Calculated properties

We ran r2SCAN + spin-orbit coupling on Mn(PO<sub>4</sub>)F (#2) and found that its spin magnetisation is 0.45 T.
We ran r2SCAN+rVV10 on Ba<sub>3</sub>La<sub>2</sub>YTe<sub>6</sub> (#12) and found that its resistivity times mean free path along worst axis is 27.7 ×10⁻¹⁶ Ω m².
We ran DD-RSH-CAM on magnesium at the lutetium position in Lu<sub>2</sub>Ti<sub>4</sub>O<sub>11</sub> (#15) and found that its transition level above valence band (+1/0) is 1.59 eV, its transition level below conduction band (+1/0) is 4.42 eV, its transition level above valence band (0/-1) is 1.89 eV and its transition level below conduction band (0/-1) is 4.11 eV.
When the (11-20) surface of GdInO3 (P63cm) (ending in O over 2 O, 3 In, 2 O, O and Gd6O6) is calculated with r²SCAN, the outer atoms move out from slab middle (O) is -0.05 Å.
When LaPdGa<sub>4</sub> (#63) is calculated with r²SCAN, the states at the Fermi level per eV per atom of its element (La 5d) is 0.37, the states at the Fermi level per eV per atom of its element (La 4f) is 0.10, the states at the Fermi level per eV per atom of its element (Pd 4d) is 0.15, the states at the Fermi level per eV per atom of its element (Ga 4s) is 0.049 and the states at the Fermi level per eV per atom of its element (Ga 4p) is 0.22.
When NiSi(BO<sub>3</sub>)<sub>2</sub> (#148) is calculated with HSE06, the Young's modulus in HSE06 is 308 GPa, the shear modulus is 123.7 GPa and the bulk modulus in HSE06 is 203 GPa.
We ran r²SCAN on Ta<sub>3</sub>WMo (#12) and found that its plasma frequency is 5.93 eV, its rms Fermi velocity is 5.52 ×10⁵ m/s, its resistivity times mean free path is 8.46 ×10⁻¹⁶ Ω m², its lowest plasma frequency is 5.54 eV, its highest plasma frequency is 6.32 eV and its resistivity times mean free path along best axis is 7.60 ×10⁻¹⁶ Ω m².
We ran r2SCAN+rVV10, corrected for spin-orbit coupling on empressite (AgTe) and found that its formation energy is -0.05 eV/atom.
When BeHgSn<sub>2</sub>As<sub>4</sub> (#121) is calculated with r2SCAN+rVV10, the volume is 24.7 Å³/atom.
We ran r²SCAN on Gd<sub>3</sub>AlCrS<sub>7</sub> (#1) and found that its vibrational free energy (50 K) is 38 meV/atom, its vibrational free energy (100 K) is 35 meV/atom, its vibrational free energy (200 K) is 18 meV/atom, its vibrational free energy (298 K) is -9 meV/atom, its vibrational free energy (600 K) is -132 meV/atom and its vibrational free energy (1000 K) is -354 meV/atom.
We ran r2SCAN shifted to the HSE06 gap on Au<sub>4</sub>PbP<sub>10</sub> (#160) and found that its calculated onset above band gap is 0.94 eV, its onset of direct absorption at 10 per μm is 2.09 eV, its direct absorption at 589 nm is 11 per μm and its efficiency of an ideal solar cell 0.5 μm thick by direct absorption is 8.9 %.
When CaCu<sub>5</sub>In<sub>2</sub> (#71) is calculated with r²SCAN, the colour CIELAB (L*) is 89, the colour CIELAB (a*) is 1, the colour CIELAB (b*) is 12 and the colour CIELAB (C*) is 12.
We ran r2SCAN+rVV10 on AgAuGa<sub>2</sub>Te<sub>4</sub> (#82) and found that its volume is 29.8 Å³/atom.
When CaBiO<sub>2</sub>Cl (#11) is calculated with r2SCAN+rVV10, the electron effective mass is 0.88 m_e.
We ran r²SCAN on Sr<sub>2</sub>PdPt<sub>4</sub>Ga<sub>3</sub> (#115) and found that its states at the Fermi level is 0.41 per eV per atom.
When Mg<sub>2</sub>SiSe<sub>4</sub> (#62) (at a temperature of 300 K) is calculated with r²SCAN, the lattice thermal conductivity (a) is 2.0 W/(m K), the lattice thermal conductivity (b) is 2.5 W/(m K) and the lattice thermal conductivity (c) is 4.0 W/(m K).
We ran r²SCAN on Li<sub>2</sub>B<sub>2</sub>S<sub>7</sub> (#15) and found that its electron mass (at 10° from the normal to the bc plane) is 0.37 m_e, its electron mass (at 10° from c) is 1.7 m_e and its electron mass (along b) is 5.4 m_e.
We ran r2SCAN with HSE06 band edges on an yttrium-on-copper antisite defect in YCuTeS (#14) (in the growth regime where the defect forms most readily) (remark: further charges may be stable) and found that its formation energy with Fermi level at valence band top (charge +2) is 1.33 eV, its formation energy with Fermi level at valence band top (charge +1) is 2.43 eV and its formation energy with Fermi level at valence band top (charge 0) is 3.55 eV.
We ran r²SCAN on Ti<sub>3</sub>Ge (#139) and found that its lattice constant a is 3.874 Å and its lattice constant c is 8.561 Å.
When BiInO<sub>4</sub> (#13) is calculated with r2SCAN + spin-orbit coupling (remark: The undoped crystal's own electrons and holes change the coefficient by 10 μV/K or more up to 10¹⁹ per cm³ at 300 K, up to 10²⁰ at 600 K and up to 10²¹ at 900 K, and the second set's often at heavier doping and lower temperature too. Those values, of which some even have their sign reversed, hang on the gap, and on giving electrons and holes the same relaxation time. r2SCAN usually makes a gap too narrow. HSE06 gives these bands a gap of 1.16 eV), the undoped Seebeck coefficient (third, 300 K) is -359 μV/K, the undoped Seebeck coefficient (third, 600 K) is -156 μV/K and the undoped Seebeck coefficient (third, 900 K) is -111 μV/K.
When boron at the silicon position in hexagonal Al<sub>4</sub>SiC<sub>4</sub> is calculated with r2SCAN with HSE06 band edges (remark: further charges may be stable), the emission width at 300 K (electron capture at charge 0) is 0.52 eV.
We ran r²SCAN on HfPd9Sn2 (P4/mmm) and found that its mean Bader charge (Hf) is 1.86 e, its mean Bader charge (Pd) is -0.40 e and its mean Bader charge (Sn) is 0.85 e.
When Mg<sub>15</sub>Zn (#187) is calculated with r²SCAN, the states at the Fermi level is 0.34 per eV per atom.
When ScNbRuRh (F-43m) is calculated with r²SCAN, the reflectance (450 nm) is 49 %, the reflectance (550 nm) is 49 %, the reflectance (633 nm) is 50 % and the reflectance (650 nm) is 51 %.